Simulation summary

Sc<sub>4</sub>CoPd<sub>2</sub>Zn (space group R-3m) / DFT-HSE06 / E<sub>form</sub> -0.63 eV/atom
ZrSc<sub>2</sub>Ti<sub>3</sub>Sn<sub>3</sub> (space group Amm2) / DFT-PBEsol / E<sub>form</sub> -0.48 eV/atom
orthorhombic AgAlO<sub>2</sub> / DFT-HSE06 / E<sub>form</sub> -1.98 eV/atom
CCl<sub>3</sub>F<sub>3</sub>Sn (space group C2/m) / DFT-r2SCAN (remark: doubtful: it includes the strain energy of another functional's geometry) / E<sub>form</sub> -1.32 eV/atom
CaHfAu<sub>2</sub> (space group P4/mmm) / WC / E<sub>form</sub> -0.63 eV/atom
Ba2MgMoO6 (space group Fm-3m) / DFT-r2SCAN / E<sub>form</sub> -2.89 eV/atom
VCr2Cu (space group P4/nmm) / DFT-r2SCAN / E<sub>form</sub> 0.10 eV/atom
Rb5ErHfMo6O24 (space group R-3c) / DFT-r2SCAN / E<sub>form</sub> -2.51 eV/atom
Fe<sub>2</sub>Mn (space group P-3m1) / DFT-HSE06 (remark: doubtful: it includes the strain energy of another functional's geometry) / E<sub>form</sub> 0.55 eV/atom
La<sub>2</sub>IrGa<sub>3</sub> (space group Fmmm) / DFT-r2SCAN / E<sub>form</sub> -0.77 eV/atom
In2Al2SeS3 (space group C2/m), C2/m order with 60% unlike pairs / DFT-r2SCAN / E<sub>form</sub> -0.92 eV/atom
Pb4SSe2Te (space group P4mm) / WC (remark: doubtful: it includes the strain energy of another functional's geometry) / E<sub>form</sub> -0.46 eV/atom
SnMo2O6 (space group P21) / DFT-r2SCAN / E<sub>form</sub> -1.96 eV/atom
Ni<sub>3</sub>Si<sub>0.25</sub>Ge<sub>0.75</sub> (space group Pm-3m), disordered solid solution / DFT-r2SCAN / E<sub>form</sub> -0.29 eV/atom
Eu2GeSe4 (space group P21/m) / r2SCAN+rVV10 / E<sub>form</sub> -1.45 eV/atom
Sr<sub>2</sub>InTaO<sub>6</sub> (space group I4/m) / DFT-r2SCAN / E<sub>form</sub> -2.97 eV/atom